Simulation summary

compound  space group  functional  result
Cl4KMnRb  P21/m  r²SCAN+U+rVV10  quadrupole coupling size (K) 1.59 MHz; highest NQR line (K) 0.850 MHz; field gradient Vzz (Mn) 1.45 ×10²¹ V/m²; field gradient's asymmetry (Mn) 0.41; quadrupole coupling size (Mn) 11.5 MHz; highest NQR line (Mn) 3.36 MHz
CuF6MgNi  P42nm  r²SCAN+U  quadrupole coupling size (Mg) 4.90 MHz; highest NQR line (Mg) 1.32 MHz; field gradient Vzz (Ni) -3.72 ×10²¹ V/m²; field gradient's asymmetry (Ni) 0.03; quadrupole coupling size (Ni) 14.6 MHz; highest NQR line (Ni) 7.28 MHz
MoSc4Si3  I4/mcm  r2SCAN meta-GGA  quadrupole coupling size (Mo) 4.07 MHz; highest NQR line (Mo) 1.22 MHz
NH4NaNi3(P2O7)2·2H2O  C2/c  r²SCAN+U  quadrupole coupling size (N) 0.403 MHz; highest NQR line (N) 0.393 MHz
LaO  Fddd  r²SCAN+rVV10  quadrupole coupling size (O) 0.572 MHz; highest NQR line (O) 0.166 MHz
Na2TiSi4O11·2H2O  P4212  r2SCAN meta-GGA  quadrupole coupling size (Ti) 15.0 MHz; highest NQR line (Ti) 3.22 MHz; field gradient Vzz (H) 3.62 ×10²¹ V/m²; field gradient's asymmetry (H) 0.12; quadrupole coupling size (H) 0.251 MHz; highest NQR line (H) 0.195 MHz
Ba2Cd2Sb4Th  C2/m  r²SCAN+rVV10  quadrupole coupling size (Th) 1015 MHz; highest NQR line (Th) 302 MHz; field gradient Vzz (Cd) 3.97 ×10²¹ V/m²; field gradient's asymmetry (Cd) 0.38
RbSbTeO6  P312  r2SCAN meta-GGA  quadrupole coupling size (O) 6.82 MHz; highest NQR line (O) 1.85 MHz
AsPt5Zr  P4/mmm  r2SCAN meta-GGA  quadrupole coupling size (As) 31.5 MHz; highest NQR line (As) 15.7 MHz
C6H16Cu2N2O12  P-1  r²SCAN+rVV10  quadrupole coupling size (Cu) 69.7 MHz; highest NQR line (Cu) 35.1 MHz
H6MnO6Sr2  P21/c  r²SCAN+U  quadrupole coupling size (Mn) 39.6 MHz; highest NQR line (Mn) 11.0 MHz
CuTe2Ti  P21/m  r2SCAN meta-GGA  quadrupole coupling size (Ti) 18.1 MHz; highest NQR line (Ti) 3.82 MHz